Simulation summary

compound, functional, remark, Cahill-Pohl minimum thermal conductivity at room temperature [W/m·K], Cahill-Pohl lower limit to the thermal conductivity at high T [W/m·K], speed of sound (longitudinal) [km/s], transverse sound speed c_T [km/s]
amorphous Si₀.₆₃Mg₀.₃₇O₁.₆₃, r2SCAN+rVV10, a learned potential made the glass, 1.2, 1.4, 6.36, 3.62
amorphous Al₀.₃₉Zn₀.₃₅In₀.₂₆O₁.₃₂₅, r2SCAN+rVV10, a learned potential made the glass, 1.1, 1.3, 5.80, 2.95
amorphous As₄₇Ge₉Te₄₄, r2SCAN+rVV10, a learned potential made the glass; its conductivities tend to be high, 0.27, 0.27, 2.35, 1.26
amorphous In₁₂Se₈₈, r2SCAN+rVV10, a learned potential made the glass; its conductivities tend to be high, 0.25, 0.25, 2.13, 1.14
amorphous Te₀.₅As₀.₄Se₀.₁, r2SCAN+rVV10, a learned potential made the glass; its conductivities tend to be high, 0.25, 0.26, 2.21, 1.21
amorphous Sb₅₆Te₄₄, r2SCAN+rVV10, a learned potential made the glass; its conductivities tend to be high, 0.25, 0.25, 2.28, 1.23
amorphous Si70C13H12N5 at 2.350 g/cm³, r2SCAN+rVV10, a learned potential made the glass, 1.2, 1.5, 7.92, 4.68
amorphous Sb50Ga13Ge7S30, r2SCAN+rVV10, a learned potential made the glass; the alloy has partly unmixed; its conductivities tend to be high, 0.38, 0.39, 3.00, 1.70
amorphous As11Ge11Se78, r2SCAN+rVV10, a learned potential made the glass; its conductivities tend to be high, 0.24, 0.24, 2.04, 1.08
amorphous Zn₀.₆₅Al₀.₁₄Si₀.₁₃Sn₀.₀₈O₁.₂₈, r2SCAN+rVV10, a learned potential made the glass, 1.0, 1.2, 5.53, 2.81